zirconium silicide (Zr3Si) [P42/n, #86], neutral zirconium-site vacancy, site 8g at 0.03 0.57 0.24, Zr-rich / DFT-r2SCAN / energy of formation with atoms fixed at their unrelaxed positions: 3.12 eV
Au-Al compound Au2Al [Pnma, #62], neutral aluminum-site vacancy, Al-rich / DFT-r2SCAN / energy of formation with atoms fixed at their unrelaxed positions: 1.31 eV
Er-Pd-Sn compound ErPdSn [P-62m, #189], neutral tin-site vacancy, Sn-rich / DFT-r2SCAN (remark: ends as Pd on Sn's site beside a vacancy of Pd) / energy of formation with atoms fixed at their unrelaxed positions: 2.53 eV / change in total magnetic moment excluding 4f moments: 0.0 μB
ordered NiGe0.5Si0.5 [Pmn21, #31], neutral germanium-site vacancy, Ge-rich / DFT-r2SCAN / energy of formation with atoms fixed at their unrelaxed positions: 1.74 eV / variation of the total magnetic moment: 0.0 μB
Gd2WO6 [P212121], neutral O vacancy, site 4a at 0.19 0.64 0.82, O-rich / DFT-r2SCAN / energy of formation with atoms fixed at their unrelaxed positions: 6.22 eV / variation of the total magnetic moment: 0.0 μB
TmNiC2 [Amm2], neutral Ni vacancy, Ni-rich / DFT-r2SCAN / energy of formation with atoms fixed at their unrelaxed positions: 2.20 eV / change in total magnetic moment excluding 4f moments: 0.0 μB
titanium carbosilicide (Ti3SiC2) [P63/mmc, #194], neutral carbon-site vacancy, C-rich / DFT-r2SCAN / energy of formation with atoms fixed at their unrelaxed positions: 2.93 eV / variation of the total magnetic moment: 0.0 μB
Zr-Pd compound Zr3Pd4 [R-3, #148], neutral zirconium-site vacancy, Zr-rich / DFT-r2SCAN / energy of formation with atoms fixed at their unrelaxed positions: 2.96 eV / variation of the total magnetic moment: 0.0 μB
SrNi5As3 [Cmcm], neutral Ni vacancy, site 8f at 0 0.19 0.57, Ni-rich / DFT-r2SCAN / energy of formation with atoms fixed at their unrelaxed positions: 0.57 eV / variation of the total magnetic moment: 0.0 μB
calcium gadolinium oxoborate (Ca4GdO(BO3)3) [Cm, #8], neutral boron-site vacancy, site 2a at 0.73 0 0.37, B-rich / DFT-r2SCAN / energy of formation with atoms fixed at their unrelaxed positions: 11.17 eV / variation of the total magnetic moment: 1 μB
L10-ordered GaMn, neutral manganese-site vacancy, Mn-rich / DFT-r2SCAN / energy of formation with atoms fixed at their unrelaxed positions: 1.01 eV / variation of the total magnetic moment: 3.4 μB
Sr2RhO4 [I41/acd], neutral O vacancy, site 16f at 0.2 0.45 0.12, O-rich / DFT-r2SCAN / energy of formation with atoms fixed at their unrelaxed positions: 3.16 eV / variation of the total magnetic moment: 0.0 μB
Pt5InSi [P4/mmm], neutral In vacancy, In-rich / DFT-r2SCAN (remark: ends as Pt on In's site beside a vacancy of Pt) / energy of formation with atoms fixed at their unrelaxed positions: 3.47 eV / variation of the total magnetic moment: 0.0 μB
MoNiP8 [P-31c], neutral P vacancy, site 12i at 0.05 0.32 0.65, P-rich / DFT-r2SCAN / energy of formation with atoms fixed at their unrelaxed positions: 2.11 eV / variation of the total magnetic moment: 0.0 μB
nickel gallium oxide (Ni2GaO4) [Fd-3m, #227], neutral oxygen-site vacancy, O-rich / r2SCAN+U / energy of formation with atoms fixed at their unrelaxed positions: 3.38 eV / variation of the total magnetic moment: 2 μB
yttrium platinum phosphide (YPtP) [P-6m2, #187], neutral platinum-site vacancy, Pt-rich / DFT-r2SCAN / energy of formation with atoms fixed at their unrelaxed positions: 2.01 eV / variation of the total magnetic moment: 0.0 μB
orthorhombic distrontium silicide, neutral strontium-site vacancy, site 4c at 0.15 0.25 0.58, Sr-rich / DFT-r2SCAN / energy of formation with atoms fixed at their unrelaxed positions: 3.13 eV
D019 yttrium trialuminide, neutral aluminum-site vacancy, Al-rich / DFT-r2SCAN / energy of formation with atoms fixed at their unrelaxed positions: 1.76 eV
C12H11CdCl2N5O3 [P-1, #2], neutral cadmium-site vacancy, Cd-rich / r2SCAN+rVV10 / energy of formation with atoms fixed at their unrelaxed positions: 6.50 eV
Sc-Fe-Sn compound ScFe6Sn6 [P6/mmm, #191], neutral iron-site vacancy, Fe-rich / DFT-r2SCAN / energy of formation with atoms fixed at their unrelaxed positions: 0.85 eV / variation of the total magnetic moment: 3.2 μB
LiPmSmZn [P4mm], neutral Sm vacancy, Sm-rich / DFT-r2SCAN / energy of formation with atoms fixed at their unrelaxed positions: 1.99 eV
silicon diphosphate (SiP2O7) [P63/m, #176], neutral silicon-site vacancy, Si-rich / DFT-r2SCAN / energy of formation with atoms fixed at their unrelaxed positions: 17.96 eV / variation of the total magnetic moment: 4 μB
lanthanum copper silicide (LaCuSi) [P63/mmc, #194], neutral copper-site vacancy, Cu-rich / DFT-r2SCAN / energy of formation with atoms fixed at their unrelaxed positions: 1.35 eV / variation of the total magnetic moment: 0.0 μB
orthorhombic antiperovskite Ca3GeO [Pnma, #62], neutral calcium-site vacancy, site 8d at 0.24 0.02 0.74, Ca-rich / DFT-r2SCAN / energy of formation with atoms fixed at their unrelaxed positions: 2.93 eV / variation of the total magnetic moment: 0.0 μB